Mo3Te4 (R-3) was studied in PET-MAD-S 1.6 (machine-learned potential), where its volume of the conventional unit cell (hexagonal axes) equals 1105 Å³ and its number of formula units Z equals 6.
tetragonal CoFe₃Y₂Ge₄ (#115) was studied in DFT (r2SCAN), where its unit-cell volume equals 165.7 Å³ and its number of atoms in the cell equals 10.